SrAm2(PO4)2 (space group R-3m) by r2SCAN → volume 13 A^3/atom
MnRh2IrS8 (space group P2/m, No. 10) by r2SCAN → manganese 3d density of states at the Fermi energy per eV per manganese atom 0.66, rhodium 4d density of states at the Fermi energy per eV per rhodium atom 0.61, iridium 5d density of states at the Fermi energy per eV per iridium atom 0.40, sulfur 3p density of states at the Fermi energy per eV per sulfur atom 0.39
Ir2AuZn3 (space group P4/mmm, No. 123) by HSE06 → enthalpy of formation -0.3 eV per atom
Mg5Ga4Ge (space group P4/mmm, No. 123) by r2SCAN → V_zz at the Ge nucleus -8.18 ×10²¹ V/m², EFG asymmetry (Ge) 0.00, absolute value of the nuclear quadrupole coupling constant of germanium 38.8 MHz, max. NQR freq. (Ge) 6.46 MHz